DFT results

| Crystal | Space group | Theory | Remark | Result |
|---|---|---|---|---|
| chalcanthite (CuSO<sub>4</sub>·5H<sub>2</sub>O) | - | DFT-LDA | in its own antiferromagnetic order | magnetic moment 0.00 μB per formula unit |
| Au3Tl2Sb2 | P2/m | r2SCAN meta-GGA | - | magnetic moment 0.00 μB/formula unit |
| Cu<sub>2</sub>MnI<sub>4</sub> | Fmm2, No. 42 | r2SCAN meta-GGA | - | net magnetic moment 0.00 μB per formula unit |
| NbFe2Al7 | Amm2 | DFT (PBEsol) | - | total spin moment 0.00 μB per formula unit |
| K<sub>3</sub>CaNi<sub>2</sub>F<sub>9</sub> | P4/mmm, No. 123 | PBE+U | - | total spin moment 0.00 μB per formula unit |
| Ca<sub>2</sub>GeO<sub>4</sub> | Pbam, No. 55 | HSE06 hybrid DFT | - | total magnetic moment 0.00 μB per formula unit |
| alpha-PtO<sub>2</sub> | P-3m1, No. 164 | rev-vdW-DF2 | - | total magnetic moment 0.00 μB/formula unit |
| PrBiSe<sub>2</sub>Cl<sub>2</sub> | P4mm, No. 99 | LDA (VWN) | another spin order may be lower | magnetic moment 1.98 μB per formula unit |
| YMnCoGe2 | I-4m2 | r2SCAN meta-GGA | - | total spin moment per formula unit 0.00 μB |
| Bi<sub>7</sub>GaSb<sub>8</sub>O<sub>32</sub> | C2, No. 5 | r2SCAN meta-GGA | - | total spin moment per formula unit 0.00 μB |
| FeCo<sub>10</sub>Ni | Pmm2, No. 25 | HSE06 hybrid DFT | doubtful: the cell isn't fully relaxed; another spin order may be lower | net magnetic moment 23.47 μB/formula unit |
| Co4Pd5 | I4/mmm | DFT (PBEsol) | - | total spin moment 9.16 μB/formula unit |
| Hf18Si19 | P-4m2 | r2SCAN meta-GGA | - | total spin moment 0.00 μB/formula unit |
| Ti2RuCu | Fm-3m | r2SCAN meta-GGA | - | total spin moment 0.00 μB/formula unit |
| Ce<sub>2</sub>AsO<sub>2</sub> | Pnma, No. 62 | r2SCAN meta-GGA | the magnetic order is undecided | total magnetic moment 1.0 μB/formula unit |
| La<sub>2</sub>NbO<sub>4</sub> | I-4m2, No. 119 | r2SCAN meta-GGA | - | magnetic moment per formula unit 0.09 μB |
| ScPdSn | F-43m, No. 216 | r2SCAN meta-GGA | - | magnetic moment per formula unit 0.00 μB |
| Cu3MgAl2O6 | C2/m | r2SCAN meta-GGA | the magnetic order is undecided | magnetic moment per formula unit 1.00 μB |
| In2GeSe4 | C2/c | optB86b-vdW | - | net magnetic moment 0.00 μB per formula unit |
| spinel FeIn<sub>2</sub>S<sub>4</sub> | - | DFT (PBEsol) | other calculations of this phase find no net moment | total spin moment 4.00 μB/formula unit |
| LiAl<sub>5</sub>O<sub>8</sub> | F-43m, No. 216 | r2SCAN+rVV10 | - | net magnetic moment 0.00 μB per formula unit |
| Ta<sub>3</sub>MoB<sub>8</sub> | Fmmm, No. 69 | r2SCAN meta-GGA | - | net magnetic moment 0.00 μB per formula unit |
| HfTiNbMn<sub>3</sub> | I4/mmm, No. 139 | DFT (PBEsol) | - | magnetic moment 0.45 μB per formula unit |
| CuTaO<sub>3</sub> | R-3c, No. 167 | r2SCAN+rVV10 | - | net magnetic moment 0.00 μB/formula unit |
| Ta<sub>2</sub>NbAu<sub>2</sub> | I4/mmm, No. 139 | r2SCAN meta-GGA | - | total magnetic moment 0.00 μB/formula unit |
| Tl<sub>3</sub>(CO<sub>3</sub>)Cl | Cm, No. 8 | DFT (PBEsol) | - | magnetic moment 0.00 μB per formula unit |
| Ru<sub>2</sub>FeTa | Fm-3m, No. 225 | DFT (PBEsol) | - | total spin moment 4.55 μB/formula unit |
| HgTa<sub>2</sub>S<sub>4</sub> | R-3m, No. 166 | r2SCAN+rVV10 | - | magnetic moment per formula unit 0.00 μB |
| Sc<sub>5</sub>TiN<sub>6</sub> | C2/m, No. 12 | r2SCAN meta-GGA | - | magnetic moment 0.00 μB per formula unit |
| NaRu<sub>2</sub>As<sub>2</sub> | I4/mmm, No. 139 | r2SCAN+rVV10 | - | total magnetic moment 0.00 μB/formula unit |
| CuGeAsS | Pca2<sub>1</sub>, No. 29 | r2SCAN meta-GGA | - | magnetic moment 0.00 μB per formula unit |
| LaAlTeO<sub>6</sub> | P312, No. 149 | r2SCAN meta-GGA | - | total spin moment per formula unit 0.00 μB |